compound	space group	functional	bulk modulus B [GPa]
Pt3Hf5	No. 115	PET-MAD-S 1.6 (machine-learned potential)	153
LuTeCl	No. 129	SevenNet-l3i5 (machine-learned potential)	70
LaBa	No. 164	HSE06	15
NiIrP	F-43m	r2SCAN	251
Ta3Mo5	P4mm	PBEsol	255
NaLiH6PtO6	No. 143	MACE-MPA-0+D3(BJ) (machine-learned potential)	44
ZnMg6O7	No. 139	PBEsol	165
CdInPS	R3m	r2SCAN	64